GGA-PBE gives Li2MnF4 (I4/mmm) a total magnetic moment per formula unit of 0.00 μB.

r2SCAN meta-GGA predicts that hexagonal Ta2Zr3Ge3 (P6_3/mcm, no. 193) has a total magnetic moment per formula unit of 0.00 μB.

r2SCAN meta-GGA gives tetragonal Na2CsBN2 (I4/mmm, no. 139) a total magnetic moment per formula unit of 0.00 μB.

r²SCAN+rVV10 predicts that Al3SbTe3 (Amm2) has a total magnetic moment per formula unit of 0.00 μB.

r2SCAN meta-GGA predicts that monoclinic AlZn2CuS4 (Pc, no. 7) has a total magnetic moment per formula unit of 0.00 μB.

r2SCAN meta-GGA gives monoclinic Os2SbS3 (C2/m, no. 12) a total magnetic moment per formula unit of 0.00 μB.

r2SCAN meta-GGA gives trigonal MnK4N3 (P-31m, no. 162) a total magnetic moment per formula unit of 0.00 μB.

GGA-PBE gives tetragonal CuPt2LaGe (P4/nmm, no. 129) a total magnetic moment per formula unit of 0.00 μB.

r²SCAN+rVV10 predicts that monoclinic RbBrCl4 (C2/m, no. 12) has a total magnetic moment per formula unit of 0.00 μB.

r²SCAN+rVV10 gives VNiAs (Pnma) a total magnetic moment per formula unit of 0.00 μB.

PBE+D3(BJ) predicts that hexagonal VInO2Se2 (P-6m2, no. 187) has a total magnetic moment per formula unit of 0.47 μB.

GGA-PBEsol predicts that cubic InHgEu2 (Fm-3m, no. 225) (remark: another spin order may be lower) has a total magnetic moment per formula unit of 13.98 μB.

r2SCAN meta-GGA predicts that elpasolite CrKCs2F6 has a total magnetic moment per formula unit of 3.0 μB.

rVV10 gives trigonal W3VSe5Te3 (P3m1, no. 156) (remark: another spin order may be lower) a total magnetic moment per formula unit of 0.83 μB.

r2SCAN meta-GGA gives tetragonal In8CoMg2 (P4/mmm, no. 123) a total magnetic moment per formula unit of 0.00 μB.

r²SCAN+U gives tetragonal Mo6CoZn5O24 (P-4m2, no. 115) (remark: the magnetic order is undecided) a total magnetic moment per formula unit of 3.00 μB.

r2SCAN meta-GGA gives hexagonal Be4RuGd (P-6m2, no. 187) a total magnetic moment per formula unit of 7.93 μB.

r2SCAN meta-GGA predicts that monoclinic rubidium hexatitanate (Rb2Ti6O13) (C2/m, no. 12) has a total magnetic moment per formula unit of 0.00 μB.

rev-vdW-DF2+SOC gives tetragonal Co4FeRe5 (P4/mmm, no. 123) (remark: doubtful) a total magnetic moment per formula unit of 0.08 μB.

r2SCAN meta-GGA predicts that monoclinic Ru3Sr4NaO12 (P2_1/c, no. 14) (remark: the magnetic order is undecided) has a total magnetic moment per formula unit of 3.0 μB.

r²SCAN+rVV10 predicts that Ca2ZrS4 (Pbam) has a total magnetic moment per formula unit of 0.00 μB.

HSE06 hybrid DFT predicts that monoclinic copper germanium selenide (Cu2GeSe3) (Cc, no. 9) has a total magnetic moment per formula unit of 0.00 μB.

r2SCAN meta-GGA predicts that FeRhPd6 (P4/mmm) has a total magnetic moment per formula unit of 6.74 μB.

r²SCAN+rVV10 gives tetragonal Cu2MgCa2 (P4/mbm, no. 127) a total magnetic moment per formula unit of 0.00 μB.

GGA-PBEsol predicts that monoclinic IrW (P2/m, no. 10) has a total magnetic moment per formula unit of 0.00 μB.

GGA-PBE gives Zr6Ni16Si7 (Fm-3m) a total magnetic moment per formula unit of 0.00 μB.

r²SCAN+rVV10 gives ZrCuSiAs-type ZnLaAsO (P4/nmm, no. 129) a total magnetic moment per formula unit of 0.00 μB.

r2SCAN meta-GGA predicts that hexagonal YBaNaF6 (P-62c, no. 190) has a total magnetic moment per formula unit of 0.00 μB.

HSE06 hybrid DFT predicts that tetragonal manganese germanium diphosphide (MnGeP2) (I-42d, no. 122) has a total magnetic moment per formula unit of 0.00 μB.

GGA-PBE predicts that cubic Mn2CoFe (Fm-3m, no. 225) (remark: another spin order may be lower) has a total magnetic moment per formula unit of 6.95 μB.

r2SCAN meta-GGA gives Rb2OsO4 (P-62m) a total magnetic moment per formula unit of 0.00 μB.

r²SCAN+rVV10 predicts that trigonal ZrHfNi2S6 (P3m1, no. 156) has a total magnetic moment per formula unit of 0.26 μB.